Im-3m Fe(110) on I4/m Hf5Te4(110) / r2SCAN+rVV10 / W_sep 2.26 J/m2 / d_min (film–substrate) 2.52 angstrom / contact potential difference Φ(Fe) − Φ(Hf₅Te₄) 1.57 eV
film of tetragonal HfH₂ (112) on monoclinic LiTa₃O₈ (010) / r2SCAN+rVV10 (remark: this method failed a lab check: work of separation) / W_sep 2.17 J/m2